Calculated properties

| Compound | Space group | Method | Remark | Result |
|---|---|---|---|---|
| dicobalt carbide | No. 58 | DFT-LDA | - | unit cell volume (Z = 2) 51.75 Å³ |
| CoPdSi2 | No. 4 | GGA-PBEsol | - | unit cell volume (8 atoms) 97.43 Å³ |
| AlBN2 | No. 8 | GGA-PBE | - | unit cell volume 132.0 Å³; number of formula units Z 4 |
| Zn2ScPd3 | P4/mmm | GGA-PBEsol | - | cell volume (6 atoms) 89.64 Å³ |
| Hf3AlN2 | No. 71 | vdW-DF-cx | - | cell volume V (Z = 2) 176.1 Å³ |
| NbVTi2O8 | No. 21 | r2SCAN meta-GGA | - | unit cell volume (Z = 2) 284.2 Å³ |
| Pt2Si | I4/mmm | SevenNet-l3i5 (machine-learned potential) | doubtful | conventional cell volume (6 atoms) 94.65 Å³ |
| Li4Ni3Co3O12 | No. 2 | r2SCAN+U | - | cell volume (22 atoms) 197.8 Å³ |
| Zn2InAlO5 | No. 194 | r2SCAN meta-GGA | - | cell volume (Z = 2) 204.3 Å³ |
| cesium peroxide | No. 64 | r2SCAN meta-GGA | - | unit cell volume (Z = 4) 420.0 Å³; volume per atom 26.25 Å³ |
| Li3NbS3Te | No. 160 | TM | doubtful: the cell isn't fully relaxed | unit cell volume (hexagonal axes) 663.6 Å³; number of atoms in the cell 24 |
| Pd9Al2Ge | No. 164 | GGA-PBEsol | - | volume of the conventional unit cell 171.9 Å³; number of atoms in the cell 12 |
| NbW5Mo2 | No. 139 | r2SCAN meta-GGA | - | cell volume 256.6 Å³; number of formula units Z 2; volume per atom 16.04 Å³ |
| Nb3SeS3 | No. 176 | r2SCAN meta-GGA | - | unit cell volume 287.7 Å³; number of formula units Z 2 |
| AlSiTe | No. 166 | r2SCAN+rVV10 | - | unit cell volume (hexagonal axes, Z = 6) 488.2 Å³ |
| Mg6Rh2Pt | P-3m1 | GGA-PBEsol | - | cell volume V (Z = 1) 148.8 Å³ |